Simulation summary

When a nitrogen-on-bromine antisite in β-ZrNBr is calculated with DD-RSH-CAM, the (+/2+) double donor level above the valence band is 0.82 eV and the (+/2+) double donor level below the conduction band is 2.08 eV.
We ran r²SCAN+U on Zn$_2$MnO$_4$ (P4$_3$22) (at a temperature of 300 K) and found that its median mean free path of heat carriers is 170 nm, its median heat-carrier speed is 3.6 km s⁻¹ and its median heat-carrier lifetime is 41 ps.
We ran r²SCAN+rVV10 on ordered Mg$_{0.5}$Zn$_{0.5}$Se (R3m) and found that its ab-plane hole mass is 0.66 m0 and its m$_h$* (∥ c) is 2.2 m0.
When LaAu$_3$Ga$_7$ (R$\bar{3}$c) is calculated with DFT-r2SCAN, the resistivity–mean free path product along the worst axis is 65.0 ×10⁻¹⁶ Ω m².
When SiS2-type BeBr$_2$(120) surface (top layer Br, then Be$_2$Br$_2$, from the bulk band edges) is calculated with DFT-HSE06, the conduction band minimum below the vacuum level is 1.26 eV.
When HfTaSnSe$_6$ (Cm) (under an applied pressure of 3 GPa) is calculated with HSE06+D3(BJ), the calculated E$_{gap}$ is 0.00 eV.
When FeRh$_4$Ir$_4$ (I4/mmm) is calculated with DFT-r2SCAN, the modulus of rigidity is 171 GPa, the Young's modulus of elasticity is 433 GPa, the Poisson coefficient is 0.26, the density is 16.6 g/cm3, the bulk modulus of elasticity is 304 GPa and the elastic anisotropy (universal index) is 0.33.
We ran DFT-r2SCAN on HfMo$_6$S$_8$ (R$\bar{3}$) and found that its modulus of rigidity is 52 GPa and its Young's modulus of elasticity is 137 GPa.
We ran r²SCAN+rVV10 on a neutral tantalum-on-nickel antisite in Ti$_2$TaNi$_2$Al$_5$ (P4/mbm) (40-atom simulation cell) and found that its DOS near E$_F$ (about ±0.4 eV) is 0.570 states/eV per atom.
We ran r²SCAN+rVV10 on BiSeI (Pnma) and found that its principal EFG component V$_{zz}$ at the Bi site is -30.4 ×10²¹ V/m², its η$_Q$(Bi) is 0.18, its magnitude of C$_Q$(Bi) is 310 MHz, its max. NQR freq. (Bi) is 51.6 MHz, its principal EFG component V$_{zz}$ at the Se site is 10.5 ×10²¹ V/m² and its η$_Q$(Se) is 0.90.
We ran DFT-r2SCAN on TaIr4Al3 (P4/mmm) and found that its average Bader charge of Ta is 1.38 e, its average Bader charge of Ir is -2.06 e and its average Bader charge of Al is 2.29 e.
We ran optB88-vdW on a germanium-on-arsenic substitution (site 1 of 2) in ordered LaAs$_{0.8}$Sb$_{0.2}$ (Immm) (1 out of 12) and found that its DOS near E$_F$ (about ±0.4 eV) is 0.332 states/eV per atom.